r2SCAN+rVV10 run on Nb2Mn (I4/mmm) finished: cell volume V = 92.82 Å³, number of formula units Z = 2, volume per atom = 15.47 Å³
DFT-LDA run on triclinic AlGaP2Te4Se4 (No. 1) (remark: doubtful: it relaxed to a cell whose proportions differ from the given one's by over 8%) finished: cell volume V = 325.7 Å³, number of atoms in the cell = 12
r2SCAN meta-GGA run on PbAc3Ga5O14 (P321) finished: cell volume V (Z = 1) = 327.3 Å³
r2SCAN meta-GGA run on tetragonal Co3Ga2 (No. 123) finished: cell volume V = 116.0 Å³, number of atoms in the cell = 10